{"compound": "C8H8Br2CoN2S2(11-1)", "space_group": "C2/c", "system": "terminated by H over H and C, from the bulk band edges", "method": "r²SCAN+rVV10", "VBM depth below vacuum [eV]": 5.85}
{"compound": "Ba2Ge", "space_group": "Pnma", "system": "(001) surface, ending in Ba over Ge, from the bulk band edges", "method": "DFT (r2SCAN)", "VBM depth below vacuum [eV]": 1.95}